Computed values

We ran derived from the RPA on the volume (on r2SCAN's orbitals) on AgCuCdSiTe4 (I-4) and found that its mass density ρ within the random phase approximation (RPA) is 5.81 g/cm^3.